Calculated properties

Calculations on BiSnSe (space group R3m) with r²SCAN+rVV10 yield a bismuth 6s occupation number per atom of 1.9, a centre of gravity of the occupied Bi 6s states with respect to the Fermi energy of -10.81 eV, a bismuth 6p occupation number per atom of 3.1, a centre of gravity of the occupied Bi 6p states with respect to the Fermi energy of -2.61 eV, a tin 5s occupation number per atom of 1.8 and a centre of gravity of the occupied Sn 5s states with respect to the Fermi energy of -6.58 eV. Calculations on LaAgZn (space group Pnma, No. 62) with DFT-r2SCAN yield a lanthanum 5d occupation number per atom of 2.6, a centre of gravity of the occupied La 5d states with respect to the Fermi energy of -1.91 eV, a lanthanum 4f occupation number per atom of 0.2, a centre of gravity of the occupied La 4f states with respect to the Fermi energy of -1.39 eV, a silver 4d occupation number per atom of 9.7 and a centre of gravity of the occupied Ag 4d states with respect to the Fermi energy of -5.19 eV. Calculations on Li2NpPuN4 (space group I-4m2) with DFT-r2SCAN yield a neptunium 6d occupation number per atom of 1.9, a centroid of the occupied Np 6d PDOS (E_VBM = 0) of -3.77 eV, a neptunium 5f occupation number per atom of 3.7, a centroid of the occupied Np 5f PDOS (E_VBM = 0) of -1.79 eV, a plutonium 6d occupation number per atom of 1.8 and a centroid of the occupied Pu 6d PDOS (E_VBM = 0) of -3.52 eV. Calculations on Ag3Mg2SbO6 (space group P3112, No. 151) with DFT-r2SCAN yield a silver 4d occupation number per atom of 9.7, a centroid of the occupied Ag 4d PDOS (E_VBM = 0) of -2.99 eV, an antimony 5s occupation number per atom of 0.7, a centroid of the occupied Sb 5s PDOS (E_VBM = 0) of -8.65 eV, an antimony 5p occupation number per atom of 1.1 and a centroid of the occupied Sb 5p PDOS (E_VBM = 0) of -5.43 eV. With DFT-r2SCAN, we obtain for Ni2MnGa (space group Fm-3m) a nickel 3d occupation number per atom of 8.9, a centre of gravity of the occupied Ni 3d states with respect to the Fermi energy of -2.41 eV, a manganese 3d occupation number per atom of 5.6, a centre of gravity of the occupied Mn 3d states with respect to the Fermi energy of -3.01 eV, a gallium 4s occupation number per atom of 1.3 and a centre of gravity of the occupied Ga 4s states with respect to the Fermi energy of -7.84 eV. With r²SCAN+rVV10, we obtain for C9H9Cl2NO (space group P-1) a carbon 2p occupation number per atom of 2.7, a centroid of the occupied C 2p PDOS (E_VBM = 0) of -4.62 eV, a hydrogen 1s occupation number per atom of 0.6, a centroid of the occupied H 1s PDOS (E_VBM = 0) of -4.88 eV, an oxygen 2p occupation number per atom of 4.6 and a centroid of the occupied O 2p PDOS (E_VBM = 0) of -2.88 eV. With DFT-r2SCAN, we obtain for Pd2Ga3 (space group P-3m1, No. 164) a palladium 4d occupation number per atom of 9.2, a centre of gravity of the occupied Pd 4d states with respect to the Fermi energy of -3.91 eV, a gallium 4s occupation number per atom of 1.1, a centre of gravity of the occupied Ga 4s states with respect to the Fermi energy of -6.92 eV, a gallium 4p occupation number per atom of 2.0 and a centre of gravity of the occupied Ga 4p states with respect to the Fermi energy of -3.87 eV. With DFT-r2SCAN, we obtain for KVO3 (space group Pbcm, No. 57) a potassium 3p occupation number per atom of 6.0, a centroid of the occupied K 3p PDOS (E_VBM = 0) of -10.93 eV, a vanadium 3d occupation number per atom of 3.0, a centroid of the occupied V 3d PDOS (E_VBM = 0) of -2.79 eV, an oxygen 2p occupation number per atom of 4.8 and a centroid of the occupied O 2p PDOS (E_VBM = 0) of -1.79 eV.